KSb (P2₁/c, monoclinic) | r2SCAN+rVV10 | unit-cell volume: 599.5 Å³ | number of atoms in the cell: 16
hexagonal K₂GeF₆ (P6₃mc, hexagonal) | DFT (r2SCAN) | unit cell volume (18 atoms): 260.3 Å³ | volume per atom: 14.46 Å³
LiAs₃O₈ (Cmmm, orthorhombic) | DFT (r2SCAN) | cell volume: 218.6 Å³ | number of formula units Z: 2
Cu₂PaTe₃ (Cmcm, orthorhombic) | vdW-DF-cx | volume of the unit cell (24 atoms): 591.6 Å³
ordered Ge₀.₁₂₅Si₀.₈₇₅ (Pmm2, orthorhombic) | DFT-PBEsol | unit-cell volume (8 atoms): 162.5 Å³
GaAl₃Sb₃As (Pmm2, orthorhombic) | DFT (LDA) | unit cell volume: 215.6 Å³ | number of formula units Z: 1
ordered Zr₀.₅Ti₀.₅O₂ (P-4m2, tetragonal) | DFT (LDA) | cell volume: 60.43 Å³ | number of atoms in the cell: 6
NeAs4XeO6 (Cm) | vdW-DF3-opt2 | unit cell volume: 485.8 Å³ | number of formula units Z: 2
CuAlNF (P3m1, trigonal) | DFT-PBEsol | cell volume V: 46.86 Å³ | number of atoms in the cell: 4
Zn₂SnPbAs₂Sb₂ (C2, monoclinic) | SevenNet-0 (machine-learned potential) (remark: doubtful: it relaxed to a cell whose proportions differ from the given one's by over 8%) | volume of the conventional unit cell: 484.9 Å³ | number of formula units Z: 2
PrCuZn (Pnma, orthorhombic) | DFT (r2SCAN) | unit cell volume: 242.9 Å³ | number of atoms in the cell: 12 | volume per atom: 20.24 Å³
Cu₃AgCl₄ (P-43m, cubic) | DFT-PBEsol | volume of the unit cell: 162.0 Å³ | number of formula units Z: 1
Mg₃MnNi₂ (Fd-3m, cubic) | DFT-PBE | unit cell volume: 1500 Å³ | number of atoms in the cell: 96
LaGa₂ (P6/mmm, hexagonal) | HISS | unit cell volume: 71.48 Å³ | number of atoms in the cell: 3
Pd₃Te₄ (Pm-3m, cubic) | DFT-PBEsol | unit cell volume (7 atoms): 161.5 Å³
PdAgSn₄ (P4/mmm, tetragonal) | DFT (r2SCAN) | conventional cell volume (Z = 1): 144.2 Å³ | volume per atom: 24.04 Å³